- ZnBeS2 in No. 122: r2SCAN meta-GGA heat capacity at constant volume (50 K) 13.6 J/(mol K), heat capacity at constant volume (100 K) 36.0 J/(mol K), heat capacity at constant volume (200 K) 67.2 J/(mol K), heat capacity at constant volume (298 K) 81.6 J/(mol K), heat capacity at constant volume (600 K) 94.4 J/(mol K), heat capacity at constant volume (1000 K) 97.6 J/(mol K)